Computed values

| compound | system | method | lowest zone-centre optic mode frequency (negative when imaginary) [cm⁻¹] |
|---|---|---|---|
| CsCl-type PdIn | +2.25% uniaxial strain along [111] | DFT (PBEsol) | 125.2 |